Simulation summary

We ran DFT-r2SCAN on orthorhombic YOS [Cmce, No. 64] (for T = 600 K) and found that its median free path of the heat carriers is 4.2 nm, its median group velocity of heat-carrying phonons is 3.4 km s⁻¹ and its median relaxation time of heat-carrying phonons is 1.4 ps.
We ran DFT-r2SCAN on Ba3CaF8 [I4/mmm] (at 300 K) and found that its median free path of the heat carriers is 28 nm, its median group velocity of heat-carrying phonons is 2.3 km s⁻¹ and its median relaxation time of heat-carrying phonons is 11 ps.
When BaSrCa2Sb2O [I4mm] (at 600 K) is calculated with r²SCAN+rVV10, the median free path of the heat carriers is 16 nm, the median group velocity of heat-carrying phonons is 2.4 km s⁻¹ and the median relaxation time of heat-carrying phonons is 7.2 ps.
We ran DFT-r2SCAN on orthorhombic LiB(OH)4 [Pbca, No. 61] (for T = 300 K) and found that its median free path of the heat carriers is 21 nm and its median group velocity of heat-carrying phonons is 3.1 km s⁻¹.
When LaSc3S6 [P21/m] (at 600 K) is calculated with DFT-r2SCAN, the median free path of the heat carriers is 9.7 nm, the median group velocity of heat-carrying phonons is 2.8 km s⁻¹ and the median relaxation time of heat-carrying phonons is 3.5 ps.
We ran DFT-r2SCAN on orthorhombic Fe2GeS4 [Pnma, No. 62] (for T = 300 K) and found that its median free path of the heat carriers is 23 nm, its median group velocity of heat-carrying phonons is 2.7 km s⁻¹ and its median relaxation time of heat-carrying phonons is 7.0 ps.
When tetragonal RbCaAs [P4/nmm, No. 129] (for T = 300 K) is calculated with r²SCAN+rVV10, the median free path of the heat carriers is 5.6 nm, the median group velocity of heat-carrying phonons is 1.8 km s⁻¹ and the median relaxation time of heat-carrying phonons is 3.7 ps.
When cubic VAl10 [Fd-3m, No. 227] (for T = 300 K) is calculated with DFT-r2SCAN, the median free path of the heat carriers is 18 nm, the median group velocity of heat-carrying phonons is 3.9 km s⁻¹ and the median relaxation time of heat-carrying phonons is 3.9 ps.
When BiPdSbO6 [P312] (at 600 K) is calculated with DFT-r2SCAN, the median free path of the heat carriers is 10 nm, the median group velocity of heat-carrying phonons is 2.3 km s⁻¹ and the median relaxation time of heat-carrying phonons is 5.5 ps.
We ran DFT-r2SCAN on cubic TaNiGa [F-43m, No. 216] (for T = 300 K) and found that its median free path of the heat carriers is 160 nm, its median group velocity of heat-carrying phonons is 2.9 km s⁻¹ and its median relaxation time of heat-carrying phonons is 51 ps.
When Ca2MoF8 [C2/m] (at 300 K) is calculated with r²SCAN+U, the median free path of the heat carriers is 15 nm, the median group velocity of heat-carrying phonons is 2.5 km s⁻¹ and the median relaxation time of heat-carrying phonons is 4.4 ps.
When trigonal Gd2GeCl2 [P-3m1, No. 164] (for T = 600 K) is calculated with r²SCAN+rVV10, the median free path of the heat carriers is 17 nm, the median group velocity of heat-carrying phonons is 2.0 km s⁻¹ and the median relaxation time of heat-carrying phonons is 8.0 ps.